Computed values

B5 Na3 O10 Sr1 in P-1 by r2SCAN => unit cell volume 443.1 Å³, number of formula units Z 2
Sn1 Ta1 Ti2 in Cmcm by r2SCAN => unit cell volume (16 atoms) 286.2 Å³
C1 Ta1 Ti1 in Pmmn by PBEsol => unit cell volume 78.87 Å³, number of formula units Z 2, volume per atom 13.14 Å³
As1 F6 H1 in Cm by r2SCAN+D4 => unit cell volume 195.2 Å³, number of formula units Z 2
Ni3Cu2Al3 in P-1 by EAM (force field) => unit cell volume 214.3 Å³, number of formula units Z 2
scheelite-type CaMoO4 by PBEsol => volume of the conventional unit cell (24 atoms) 305.9 Å³
P1 Ru1 Y2 in Amm2 by BEEF-vdW => cell volume V 168.0 Å³, number of atoms in the cell 8
Be4 Ni1 O5 in R3m by r2SCAN => unit cell volume (hexagonal axes) 223.2 Å³, number of formula units Z 3
Ge3 Rh1 Sr1 in P4/nmm by r2SCAN => volume of the unit cell 207.7 Å³, number of formula units Z 2
Au1 Cs1 S1 in Cmcm by LDA => unit cell volume (Z = 4) 362.3 Å³
SnSi7 in Fmm2 by PET-MAD-S 1.6 (machine-learned potential) => cell volume V 695.9 Å³, number of formula units Z 4
Al1 Cu1 Pt2 in Fm-3m by PBEsol => unit cell volume (Z = 4) 218.0 Å³, volume per atom 13.62 Å³
ordered Al0.25Ga0.75P0.75As0.25 in Cm by MACE-MPA-0 (machine-learned potential) => unit cell volume 343.7 Å³, number of atoms in the cell 16, volume per atom 21.48 Å³
K1 Li1 N2 Ti1 in P-4m2 by PBEsol => unit cell volume (5 atoms) 75.32 Å³, volume per atom 15.06 Å³
Ga1 Rh1 Sr1 in I4/mmm by r2SCAN+rVV10 => unit cell volume 276.4 Å³, number of atoms in the cell 12
N2 W1 in P6422 by r2SCAN => volume of the conventional unit cell (9 atoms) 186.7 Å³
Mg3 Mn1 Te4 in Pnma by r2SCAN+rVV10 => unit cell volume 1063 Å³, number of formula units Z 4
SrSnO3 in R-3 by MACE-MPA-0 (machine-learned potential) => conventional cell volume (hexagonal axes) 457.3 Å³, number of atoms in the cell 30
BAl3Sb4 in R3m by LDA => unit cell volume (hexagonal axes, 24 atoms) 624.0 Å³
Ni2 Pt2 V1 in C2/m by HSE06 => volume of the unit cell 127.5 Å³, number of atoms in the cell 10
Hf2RuAl3 in R-3m by r2SCAN => conventional cell volume (hexagonal axes, 18 atoms) 299.9 Å³, volume per atom 16.66 Å³
Cs1 F1 S2 Th1 in P21/m by PET-MAD-S 1.6 (machine-learned potential) => volume of the unit cell (Z = 2) 319.6 Å³
NaSrHO in Amm2 by r2SCAN => volume of the unit cell (56 atoms) 896.6 Å³
Cl1 F3 Ge1 Zn1 in P213 by HSE06 => unit cell volume 1124 Å³, number of formula units Z 8
Cd1 Mg1 Se2 in P-4m2 by LAK => cell volume 113.7 Å³, number of formula units Z 1, volume per atom 28.42 Å³
Mo1 S4 Ta1 in Pmma by rVV10 => cell volume (12 atoms) 232.0 Å³
L12 ScRh3 by r2SCAN+D4 => cell volume V (4 atoms) 58.52 Å³, volume per atom 14.63 Å³
C5 Hf1 Si4 in I-4 by SevenNet-0 (machine-learned potential) => cell volume V 228.4 Å³, number of formula units Z 2
Ag3 Ni1 in Pmm2 by PET-OMat-S (machine-learned potential) => unit cell volume 64.05 Å³, number of atoms in the cell 4
Pt5 Si1 U3 in Ima2 by r2SCAN => cell volume V 698.4 Å³, number of atoms in the cell 36
B6 Sr1 in Pm-3m by PET-MAD-S 1.6 (machine-learned potential) => cell volume (Z = 1) 73.34 Å³
Cd6 H1 Mg6 P23 Sn12 in P1 by HSEsol => cell volume V 1174 Å³, number of formula units Z 1